Simulation summary

Formula & Symmetry & Functional & Remark & Result \\
\hline
MgZn$_{7}$S$_{6}$Se$_{2}$ & P3m1 & PBEsol & - & unit cell volume 326.8 Å³; number of atoms in the cell 16 \\
BaCaSn$_{2}$O$_{6}$ & Amm2 & SevenNet-0 (machine-learned potential) & - & unit cell volume 281.8 Å³; number of formula units Z 2 \\
MgV$_{3}$O$_{8}$ & C2/c & r2SCAN+U & - & unit cell volume 1190 Å³; number of atoms in the cell 96 \\
RuPd$_{3}$Si$_{3}$Ge & Pm & r2SCAN & - & unit cell volume (8 atoms) 117.6 Å³ \\
SrRu$_{2}$Si$_{2}$ & I4/mmm & r2SCAN & - & unit cell volume (Z = 2) 183.5 Å³; volume per atom 18.35 Å³ \\
Cd$_{2}$ZnS$_{3}$ & P3m1 & PBEsol & - & unit cell volume (6 atoms) 137.3 Å³ \\
Zr$_{2}$Pt$_{3}$Se$_{10}$ & P$\bar{3}$m1 & GFN1-xTB (tight binding) & doubtful: it relaxed to a cell whose proportions differ from the given one's by over 8% & unit cell volume (Z = 1) 310.4 Å³; volume per atom 20.69 Å³ \\
lead sesquioxide (Pb$_{2}$O$_{3}$) & P2$_{1}$/c & HSEsol & - & unit cell volume (Z = 4) 301.6 Å³ \\
Rb$_{2}$HfSeS$_{2}$ & Cmcm & r2SCAN+rVV10 & - & unit cell volume 739.7 Å³; number of atoms in the cell 24; volume per atom 30.82 Å³ \\
GeCSi$_{6}$ & Pm & GFN1-xTB (tight binding) & - & unit cell volume 153.8 Å³; number of atoms in the cell 8; volume per atom 19.22 Å³ \\
In$_{2}$Ga$_{2}$AlP$_{5}$ & C222 & GFN1-xTB (tight binding) & - & unit cell volume (40 atoms) 940.4 Å³; volume per atom 23.51 Å³ \\
InGa2AlP4 & P-42m & r2SCAN & - & unit cell volume 172.6 Å³; number of formula units Z 1 \\
C$_{3}$HAg$_{2}$N$_{3}$O$_{3}$ & C2/c & r2SCAN+rVV10 & - & unit cell volume 1045 Å³; number of atoms in the cell 96 \\
Ba2SbH & R-3m & r2SCAN+rVV10 & - & unit cell volume (hexagonal axes) 391.7 Å³; number of atoms in the cell 12 \\
YAB (YAl3(BO3)4) & R32 & BEEF-vdW & - & unit cell volume (hexagonal axes) 556.8 Å³; number of formula units Z 3 \\
rutile-type ruthenium(IV) oxide & - & r2SCAN+SOC & - & unit cell volume (Z = 2) 62.39 Å³ \\